First-principles data

Stillinger-Weber (force field) gives Cd4STe3 (R3m) a unit cell volume (hexagonal axes, 24 atoms) of 756.4 Å³. DFT-r2SCAN gives Rb2CaMn2Te4 (C2/m) a unit cell volume of 634.5 Å³, a number of atoms in the cell of 18 and a volume per atom of 35.25 Å³.